Computed values

tetragonal Cd4ZnSeTe4 (#119), (001) plane strained biaxially by -1.5% by HSE06 (remark: without LO-TO splitting) => highest zone-center phonon frequency 189 cm-1